Computed values

Calculations on Ba2SrSbN in P4/mmm with r2SCAN+rVV10 yield a DOS(E_F) (with SOC) of 0.04 per eV per atom. With DFT (r2SCAN), we obtain for Y2Au5Al3 in Cmc21 a DOS(E_F) (with SOC) of 0.40 per eV per atom.